formula & symmetry & method & result \\
\hline
MnFe4Ir15 & P4/mmm & r2SCAN & cell volume 276.2 Å³; number of formula units Z 1 \\
orthorhombic GaScY$_2$N$_4$ & Pmmm, orthorhombic & PBEsol & cell volume 100.8 Å³; number of formula units Z 1; volume per atom 12.60 Å³ \\
trigonal Ti$_6$C & P$\bar{3}$1m, trigonal & MS2 & cell volume 109.9 Å³; number of atoms in the cell 7 \\
trigonal In$_2$Mo$_2$TiC$_2$ & P3m1, trigonal & r2SCAN & cell volume (Z = 1) 103.7 Å³; volume per atom 14.81 Å³ \\
tetragonal Cs$_2$Sr$_2$PBi & P4mm, tetragonal & r2SCAN+D3(BJ) & cell volume (Z = 1) 261.2 Å³ \\
PdSnF6 & R-3m & r2SCAN & cell volume (hexagonal axes) 311.1 Å³; number of atoms in the cell 24 \\
AuPd2SnBi & P3m1 & WC & cell volume (5 atoms) 112.4 Å³ \\
rhombohedral Sb$_4$S$_3$ & R$\bar{3}$m, rhombohedral & r2SCAN+rVV10 & cell volume (hexagonal axes, 21 atoms) 554.9 Å³ \\
Ti2CoAu2 & I4/mmm & r2SCAN & cell volume 156.3 Å³; number of formula units Z 2 \\
tetragonal Ra$_3$Ge$_2$Si$_2$Se & I4cm, tetragonal & r2SCAN+rVV10 & cell volume 1055 Å³; number of formula units Z 4 \\
OsO2 & P42/mnm & MACE-MPA-0 (machine-learned potential) & cell volume 65.24 Å³; number of formula units Z 2; volume per atom 10.87 Å³ \\
rhombohedral Zn$_2$SiO$_4$ (zinc silicate) & R$\bar{3}$, rhombohedral & r2SCAN & cell volume (hexagonal axes) 1564 Å³; number of formula units Z 18; volume per atom 12.41 Å³ \\